We ran DFT (PBEsol) on the (010) surface of fergusonite LaNbO4 (C2/c) and found that its surface ionization energy is 6.93 eV.
We ran HISS on a (010)-oriented film of ZnCdMgTe3 (about 9 Å thick (on the ordered crystal's own axes), with S for the outermost Te) and found that its ionization energy is 6.33 eV.
When a two-dimensional crystal of GaIn3Te2Se2 is calculated with PBEsol+D3(BJ) (remark: doubtful), the ionization energy is 5.42 eV.
When a two-dimensional crystal of monoclinic Pt2Sn2SSe7 (Cm) (1 layer) is calculated with r²SCAN+rVV10 (remark: doubtful), the surface ionization energy is 5.89 eV.
When the (001) surface of tetragonal Al3AgSb2Te2 (P-4m2) is calculated with DFT (r2SCAN), the surface ionization energy is 5.23 eV.
When the (010) surface of bobierrite (Mg3(PO4)2·8H2O) is calculated with r²SCAN+rVV10, the surface ionization energy is 6.59 eV.
We ran DFT (r2SCAN) on the (101) surface of PbZr3O7 (P21/m) (ending in O over PbZr, from the bulk band edges) and found that its surface ionization energy is 5.74 eV.
When the (102) surface of AgHg2BSe4 (I-4) (ending in Se over AgHg2BSe2, from the bulk band edges) is calculated with r²SCAN+rVV10, the surface ionization energy is 5.44 eV.
When the (11-2) surface of CuNiO2 (C2/m) (ending in O over CuNi, from the bulk band edges) is calculated with hybrid DFT (HSE06), the surface ionization energy is 5.56 eV.
When the (101) surface of tetragonal BaGe2P2 (P4_2mc) (terminated by 2 Ge, with Ge and BaP2 beneath, from the bulk band edges) is calculated with hybrid DFT (HSE06), the surface ionization energy is 4.61 eV.
When a two-dimensional crystal of Mo2WS6 is calculated with hybrid DFT (HSE06), the ionization energy is 6.29 eV.
When the (001) surface of tetragonal RaO2 (I4/mmm) is calculated with r²SCAN+rVV10, the surface ionization energy is 4.40 eV.
When the (001) surface of RuSi2 (Cmce) (ending in half a plane of Si over Ru, from the bulk band edges) is calculated with DFT (r2SCAN), the surface ionization energy is 4.35 eV.
When the (100) surface of Co3S4 (Fd-3m) (ending in half a plane of Co over 2 S, from the bulk band edges) is calculated with DFT (r2SCAN), the surface ionization energy is 5.77 eV.
We ran r²SCAN+rVV10 on the (11-1) surface of AgGaTeSe (Cc) (ending in Te over Ga, from the bulk band edges) and found that its surface ionization energy is 5.26 eV.
When a two-dimensional crystal of monoclinic Mg2SrI6 (C2/m) (2 layers) is calculated with r²SCAN+D3(BJ), the surface ionization energy is 6.79 eV.